First-principles data

[GGA-PBEsol] Au4K2AsP in C2, 3 + 3 superlattice (remark: doubtful: the gap is so narrow that the bands may be inverted): hole effective mass mh* harmonically averaged over directions = 0.132 m₀